DFT results

When orthorhombic EuFeO3 in Pnma is calculated with PBEsol (remark: not the ground state), the volume of the unit cell (20 atoms) is 214.6 Å³ and the volume per atom is 10.73 Å³.
When orthorhombic Zr3Bi2P in Cmcm is calculated with r2SCAN, the volume of the unit cell (24 atoms) is 544.7 Å³.
We ran PBEsol on cubic BaSr in Pm-3m and found that its volume of the unit cell (2 atoms) is 110.3 Å³.
When monoclinic La2YAlO6 in C2/m is calculated with LDA, the volume of the unit cell is 251.0 Å³, the number of formula units Z is 2 and the volume per atom is 12.55 Å³.
When KIrSe2 in R-3m is calculated with r2SCAN, the volume of the unit cell (hexagonal axes, 12 atoms) is 274.6 Å³.
When orthorhombic Sn2SeS in Pmc2_1 is calculated with r²SCAN+rVV10, the volume of the unit cell is 207.6 Å³, the number of atoms in the cell is 8 and the volume per atom is 25.95 Å³.
We ran r²SCAN+rVV10 on orthorhombic Co2Se in Cmcm and found that its volume of the unit cell (12 atoms) is 187.6 Å³.
When monoclinic CsLiBeI4 in P2_1/m is calculated with r²SCAN+rVV10, the volume of the unit cell (14 atoms) is 519.4 Å³.
We ran PBE on monoclinic Sc4Fe5Co3 in P2 and found that its volume of the unit cell (12 atoms) is 169.6 Å³.
When tetragonal Ni12AlGaSi2 in I4/mmm is calculated with LDA, the volume of the unit cell (32 atoms) is 330.8 Å³ and the volume per atom is 10.34 Å³.
We ran LDA on cubic LiTiCoSn in F-43m and found that its volume of the unit cell is 212.4 Å³ and its number of atoms in the cell is 16.
When monoclinic Na2H2OTe in Pm is calculated with PBEsol, the volume of the unit cell is 112.1 Å³, the number of formula units Z is 1 and the volume per atom is 18.68 Å³.
When orthorhombic SnTa2O6 in Pnma is calculated with r2SCAN, the volume of the unit cell (36 atoms) is 495.0 Å³.
We ran MACE-MPA-0 (machine-learned potential) on tetragonal Ti3Cu4 in I4/mmm and found that its volume of the unit cell (14 atoms) is 196.3 Å³.
When orthorhombic BaIn2Bi in Cmcm is calculated with r²SCAN+rVV10, the volume of the unit cell is 541.6 Å³ and the number of formula units Z is 4.
When monoclinic Ra2RuF8 in C2/m is calculated with r2SCAN, the volume of the unit cell is 425.3 Å³ and the number of atoms in the cell is 22.
We ran r2SCAN on orthorhombic Lu6Ni2Ga in Immm and found that its volume of the unit cell (Z = 4) is 805.3 Å³ and its volume per atom is 22.37 Å³.
When trigonal Ni31Si12 in P321 is calculated with r2SCAN, the volume of the unit cell is 457.9 Å³ and the number of formula units Z is 1.
We ran PBE on cubic FeBe2 in Fd-3m and found that its volume of the unit cell (24 atoms) is 204.2 Å³.
When Co8Al3B in P422 is calculated with MACE-MPA-0 (machine-learned potential), the volume of the unit cell is 136.9 Å³ and the number of formula units Z is 1.
When orthorhombic Zr3SnN in Cmcm is calculated with r2SCAN, the volume of the unit cell is 367.4 Å³ and the number of atoms in the cell is 20.
When cubic TiRhCoZn in F-43m is calculated with r2SCAN, the volume of the unit cell is 206.6 Å³, the number of formula units Z is 4 and the volume per atom is 12.91 Å³.
We ran rMS-RPBEl on AlGa3SbAs3 in Pm and found that its volume of the unit cell is 198.9 Å³ and its number of atoms in the cell is 8.
We ran r2SCAN on trigonal Li2TeF6 in P312 and found that its volume of the unit cell is 105.7 Å³ and its number of atoms in the cell is 9.
When tetragonal PdCuSn in P4/nmm is calculated with PBEsol, the volume of the unit cell (Z = 2) is 98.51 Å³.
When CsCl-type HfOs is calculated with AM05, the volume of the unit cell is 33.23 Å³ and the number of formula units Z is 1.
We ran CHGNet 0.3.0 (machine-learned potential) on rock-salt ThN and found that its volume of the unit cell is 138.3 Å³ and its number of atoms in the cell is 8.
We ran r²SCAN+U on TiNbF6 in I4/mmm and found that its volume of the unit cell (Z = 2) is 265.4 Å³ and its volume per atom is 16.59 Å³.
We ran PBEsol on monoclinic La3Au3Al5Ga in Cm and found that its volume of the unit cell is 524.7 Å³, its number of formula units Z is 2 and its volume per atom is 21.86 Å³.
We ran r2SCAN on tetragonal Ta4Tc in I4/m and found that its volume of the unit cell is 171.8 Å³ and its number of formula units Z is 2.
We ran PBEsol on cubic HfOS in P2_13 and found that its volume of the unit cell (Z = 4) is 180.1 Å³.
When triclinic CsTlCaSi4O10 in P-1 is calculated with PBEsol, the volume of the unit cell is 555.9 Å³, the number of formula units Z is 2 and the volume per atom is 16.35 Å³.